Calculated properties

Task: estimate the HSE06 result for monoclinic BeMg2SeTe2 (space group Cm).
Answer: lattice constant a 22.48 Å, b-axis lattice constant 4.236 Å, lattice parameter c 7.310 Å, density ρ 3.952 g/cc, ⟨d_NN⟩ 2.526 Å and interaxial angle β in the conventional cell 108.9 degrees

Q: What does r²SCANh give for triclinic Ag8La7O16Y (space group P-1)?
A: The mean atomic volume is 19.0 Å³ per atom.

Task: estimate the r2SCAN result for hexagonal Ir2K3O9Zr (space group P6_3/mmc) (at 600 K).
Answer: 50% quantile of the κ_L-weighted phonon frequency distribution 65 cm⁻¹ and 90% quantile of the κ_L-weighted phonon frequency distribution 180 cm⁻¹

Q: What does r²SCAN+U give for La2FeAlO6 (space group R-3) (at 300 K)?
A: The intragrain lattice thermal conductivity along a for a grain size of 100 nm is 3.0 W m-1 K-1, the lattice contribution to the thermal conductivity along b within one grain of size 100 nm is 3.0 W m-1 K-1 and the lattice thermal conductivity along the c axis within a single 100 nm grain is 3.5 W m-1 K-1.

Task: estimate the r2SCAN result for the tetragonal CaIn4Pb5(1 1 5) surface (space group P4/mmm).
Answer: specific surface energy 0.38 J m⁻²

Task: estimate the PBEsol result for Y4Cu4Se3STe4 (space group Pm).
Answer: formation enthalpy -1.03 eV atom⁻¹

Q: What does r2SCAN give for CaNi4GeP2 (space group P4/mmm)?
A: The principal EFG component V_zz at the Ca site is -1.01 ×10²¹ V/m², the quadrupole asymmetry parameter for calcium is 0.00, the absolute value of the nuclear quadrupole coupling constant of calcium is 1.00 MHz, the highest pure quadrupole resonance frequency of calcium is 0.214 MHz, the principal EFG component V_zz at the Ni site is -1.87 ×10²¹ V/m² and the quadrupole asymmetry parameter for nickel is 0.50.

Task: estimate the r2SCAN result for orthorhombic CoN4Zr6 (space group Cmcm).
Answer: ρλ along the worst axis 38.4 ×10⁻¹⁶ Ω m²

Q: What does r2SCAN give for rhombohedral Ag4AlCaZn2 (space group R-3m)?
A: The principal EFG component V_zz at the Ca site is -0.49 ×10²¹ V/m², the quadrupole asymmetry parameter for calcium is 0.00, the absolute value of the nuclear quadrupole coupling constant of calcium is 0.479 MHz, the highest pure quadrupole resonance frequency of calcium is 0.103 MHz, the principal EFG component V_zz at the Zn site is 3.21 ×10²¹ V/m² and the quadrupole asymmetry parameter for zinc is 0.00.

Q: What does r2SCAN give for the 4H-aluminum nitride(10-10) surface (space group P6_3mc) (top layer AlN, then Al2N2)?
A: The specific surface energy is 2.83 J m⁻².

Task: estimate the r²SCAN+rVV10 result for monoclinic In2Sn2Te5 (space group C2/m).
Answer: formation enthalpy -0.26 eV atom⁻¹

Q: What does r2SCAN give for monoclinic F4KRh (space group C2/c)?
A: The avg. Bader vol. (K) is 19.5 Å³, the avg. Bader vol. (Rh) is 12.1 Å³ and the avg. Bader vol. (F) is 13.4 Å³.